Task: estimate the r2SCAN + spin-orbit coupling result for C₅H₅CuIN₃O₂ (space group P2₁/c, #14).
Answer: magnitude of the valence-band spin splitting 0.00 meV, valence-band spin-splitting constant 0.00 eV Å, conduction band spin-splitting energy 0.00 meV and conduction band spin splitting parameter αc 0.00 eV Å

Task: estimate the r²SCAN result for HfFeP (space group P-62m).
Answer: DOS at the Fermi level 0.28 per eV per atom

Q: What does r²SCAN give for ScSeO₄ (space group Pc, #7)?
A: The electron mass 9° off the [101] direction is 1.7 m0, the electron effective mass along b is 2.2 m0 and the electron mass 14° off the [101̄] direction is 8.0 m0.

Task: estimate the r²SCAN result for CaPdPb (space group Pnma).
Answer: electric field gradient Vzz at Ca 0.58 ×10²¹ V/m², EFG asymmetry parameter η at the Ca site 0.37, absolute value of the nuclear quadrupole coupling constant of calcium 0.570 MHz, frequency of the uppermost Ca NQR line 0.120 MHz, electric field gradient Vzz at Pd 6.81 ×10²¹ V/m² and EFG asymmetry parameter η at the Pd site 0.28

Task: estimate the rev-vdW-DF2 result for La2SnN (space group R-3m) (on the lattice of Y2SnN).
Answer: average DOS within approximately ±0.2 eV of the Fermi level 0.555 states/eV per atom and mean magnitude of the group velocity on the Fermi surface 4.200 10⁵ m/s

Q: What does r2SCAN+rVV10 give for La₄GeAs₂S (space group P2/m, #10)?
A: The unscreened free-electron (Drude) plasma energy is 1.56 eV, the unscreened plasma energy (minimum over polarisation directions) is 1.35 eV, the lowest plasmon energy is 10.92 eV, the solar absorptance at zero transmittance is 65 %, the visible transmittance T_vis at a film thickness of 10 nm is 50 % and the width of the hyperbolic frequency range is 0.00 eV.

Q: What does r²SCAN give for CsKScInCl₆ (space group R3, #146)?
A: The highest Γ-point phonon frequency of the simulation cell is 276.1 1/cm and the energy relative to the composition-weighted average of Cs₂ScInCl₆ and K₂ScInCl₆ in their R3̄ forms is 6.142 meV per atom.

Q: What does r²SCAN give for La₂Cu₂O₅ (space group Pbam, #55)?
A: The magnetization M is 0.00 Bohr magnetons per atom.

Q: What does r2SCAN+rVV10 give for Cu₂TeBr (space group P4mm, #99)?
A: The electric field gradient Vzz at Br is 9.87 ×10²¹ V/m², the EFG asymmetry parameter η at the Br site is 0.00, the absolute value of the nuclear quadrupole coupling constant of bromine is 73.6 MHz and the frequency of the uppermost Br NQR line is 36.8 MHz.

Q: What does r²SCAN give for BaSbO₃ (space group C2/m, #12)?
A: The E_form is -2.20 eV atom⁻¹.

Task: estimate the GAM result for Hf₄TiPt₃ (space group Cmmm, #65).
Answer: V/N 18.6 Å³ per atom

Q: What does r2SCAN+rVV10 give for amorphous Si52Ca29P11B8 oxide (remark: a learned potential made the glass)?
A: The harmonic vibrational heat capacity per unit mass at 500 K is 0.940 J g⁻¹ K⁻¹ and the harmonic vibrational heat capacity per unit mass at 600 K is 0.995 J g⁻¹ K⁻¹.